[r²SCAN+rVV10] CsSbBr6 (space group C2/m): energy above the ground-state hull = 39 meV atom⁻¹, energy of cohesion = 2.46 eV/atom, calculated density = 4.10 g/cc, E_form (SOC) = -0.898 eV/atom
[r2SCAN] Mg2Ag2TeO6 (space group C2/m): energy above the ground-state hull = 17 meV atom⁻¹, energy of cohesion = 4.18 eV/atom, calculated density = 5.34 g/cc, E_form (SOC) = -1.581 eV/atom
[r2SCAN] Ta2Sr3Li6O11 (space group Pmma): energy above the ground-state hull = 0.0 meV atom⁻¹, energy of cohesion = 5.63 eV/atom, calculated density = 5.47 g/cc, E_form (SOC) = -2.813 eV/atom
[r²SCAN+rVV10] Tl2TeO2F4 (space group C2/m): energy above the ground-state hull = 29 meV atom⁻¹, energy of cohesion = 3.58 eV/atom, calculated density = 7.30 g/cc, E_form (SOC) = -1.703 eV/atom
[r²SCAN+rVV10] C20H28Cd3N2O20 (space group P-1): energy above the ground-state hull = 108 meV atom⁻¹, energy of cohesion = 4.71 eV/atom, calculated density = 2.38 g/cc
[r2SCAN] ZrCuRbS3 (space group Cmcm): energy above the ground-state hull = 0.0 meV atom⁻¹, energy of cohesion = 4.69 eV/atom, calculated density = 4.09 g/cc
[r2SCAN] Ir7Ga5Ba20O44 (space group Pm): energy above the ground-state hull = 0.0 meV atom⁻¹, energy of cohesion = 5.31 eV/atom, calculated density = 7.00 g/cc, E_form (SOC) = -2.293 eV/atom
[r²SCAN+rVV10] C5H3AgO3 (space group P21/c): energy above the ground-state hull = 294 meV atom⁻¹, energy of cohesion = 5.14 eV/atom, calculated density = 2.95 g/cc
[r²SCAN+U+rVV10] CrH2P3O10·2H2O (space group P2/c): energy above the ground-state hull = 9 meV atom⁻¹, calculated density = 2.54 g/cc
[r²SCAN+rVV10] TiSmCsS4 (space group P2_1/m) (remark: 4f levels left out): energy above the ground-state hull = 21 meV atom⁻¹, calculated density = 3.83 g/cc
[r2SCAN] TaGaSrO5 (space group C2/c): energy above the ground-state hull = 0.0 meV atom⁻¹, energy of cohesion = 6.30 eV/atom, calculated density = 6.36 g/cc, E_form (SOC) = -2.946 eV/atom
[r²SCAN+U] Np3SrK4O12 (space group Im-3m): energy above the ground-state hull = 0.0 meV atom⁻¹, calculated density = 5.91 g/cc
[r2SCAN] CsRb2K2ReO6 (space group C2/m): energy above the ground-state hull = 9 meV atom⁻¹, energy of cohesion = 4.17 eV/atom, calculated density = 5.01 g/cc, E_form (SOC) = -1.789 eV/atom
[r²SCAN+rVV10] InNaRbCl3 (space group P2_1/m): energy above the ground-state hull = 111 meV atom⁻¹, energy of cohesion = 3.16 eV/atom, calculated density = 2.78 g/cc
[r²SCAN+rVV10] CdMgSrCl6 (space group P-31c): energy above the ground-state hull = 24 meV atom⁻¹, energy of cohesion = 3.61 eV/atom, calculated density = 3.11 g/cc
[r²SCAN+rVV10] Pb2TlBrCl4 (space group C2/m): energy above the ground-state hull = 45 meV atom⁻¹, energy of cohesion = 3.21 eV/atom, calculated density = 6.10 g/cc, E_form (SOC) = -1.197 eV/atom
[r²SCAN+rVV10] C6H8N2O (space group P2_1/c): energy above the ground-state hull = 159 meV atom⁻¹, energy of cohesion = 4.76 eV/atom, calculated density = 1.38 g/cc
[r2SCAN] Sc2Ag5F12 (space group C2/m): energy above the ground-state hull = 58 meV atom⁻¹, energy of cohesion = 4.18 eV/atom, calculated density = 5.50 g/cc
[r2SCAN] LiAgZn2F6 (space group C2/c): energy above the ground-state hull = 94 meV atom⁻¹, energy of cohesion = 3.60 eV/atom, calculated density = 4.11 g/cc
[r²SCAN+rVV10] C5H7Cl3N2O (space group P2_1/c): energy above the ground-state hull = 178 meV atom⁻¹, energy of cohesion = 4.34 eV/atom, calculated density = 1.70 g/cc
[r²SCAN+U+rVV10] VSn2CsBr8 (space group P-1): energy above the ground-state hull = 43 meV atom⁻¹, calculated density = 4.41 g/cc, E_form (SOC) = -1.111 eV/atom
[r2SCAN] ZrPuAcO6 (space group P-31c): energy above the ground-state hull = 74 meV atom⁻¹, energy of cohesion = 6.73 eV/atom, calculated density = 7.53 g/cc, E_form (SOC) = -3.492 eV/atom
[r2SCAN] MgY4S7 (space group Cm): energy above the ground-state hull = 24 meV atom⁻¹, energy of cohesion = 5.50 eV/atom, calculated density = 3.78 g/cc
[r²SCAN+U] CsCaNpCl6 (space group P-31c): energy above the ground-state hull = 49 meV atom⁻¹, calculated density = 3.02 g/cc
[r²SCAN+rVV10] C16H16BrF3O2 (space group P21): energy above the ground-state hull = 193 meV atom⁻¹, energy of cohesion = 4.83 eV/atom, calculated density = 1.75 g/cc
[r2SCAN] OsCa2Na3O6 (space group C2/m): energy above the ground-state hull = 0.0 meV atom⁻¹, energy of cohesion = 4.87 eV/atom, calculated density = 4.78 g/cc, E_form (SOC) = -2.158 eV/atom
[r2SCAN] MoBaTeO5F2 (space group P2_1/c): energy above the ground-state hull = 0.0 meV atom⁻¹, energy of cohesion = 5.02 eV/atom, calculated density = 5.20 g/cc, E_form (SOC) = -2.427 eV/atom
[r2SCAN] strontium acetylide (space group Immm): energy above the ground-state hull = 16 meV atom⁻¹, energy of cohesion = 5.81 eV/atom, calculated density = 3.16 g/cc [measured: SrC2 (tetragonal, I4/mmm): density = 3.2 g/cm³]
[r2SCAN] Na5CuO2(CO3) (space group Pmm2): energy above the ground-state hull = 27 meV atom⁻¹, energy of cohesion = 4.12 eV/atom, calculated density = 2.53 g/cc
[r2SCAN] Hf15SiO32 (space group P1): energy above the ground-state hull = 63 meV atom⁻¹, energy of cohesion = 7.67 eV/atom, calculated density = 9.91 g/cc, E_form (SOC) = -3.690 eV/atom, SOC-corrected cohesive energy = 7.56 eV/atom
[r2SCAN] KPr(CO3)2 (space group C2/c) (remark: 4f levels left out): energy above the ground-state hull = 0.0 meV atom⁻¹, calculated density = 3.53 g/cc
[r2SCAN] BiCuF6 (space group R-3): energy above the ground-state hull = 31 meV atom⁻¹, energy of cohesion = 3.54 eV/atom, calculated density = 5.60 g/cc, E_form (SOC) = -2.030 eV/atom